{"compound": "Mg2InTaO6", "space_group": "R3", "system": "electrons", "method": "r²SCAN + spin-orbit coupling", "highest power factor over relaxation time (300 K) [×10¹⁰ W/(m K² s)]": 13, "highest power factor over relaxation time (600 K) [×10¹⁰ W/(m K² s)]": 29, "highest power factor over relaxation time (900 K) [×10¹⁰ W/(m K² s)]": 37}
{"compound": "sodalite-type Sr4Al6O16S", "space_group": "I-43m", "system": "hole carriers", "method": "HSE06 + spin-orbit coupling", "highest power factor over relaxation time (300 K) [×10¹⁰ W/(m K² s)]": 5.2, "highest power factor over relaxation time (600 K) [×10¹⁰ W/(m K² s)]": 11, "highest power factor over relaxation time (900 K) [×10¹⁰ W/(m K² s)]": 14}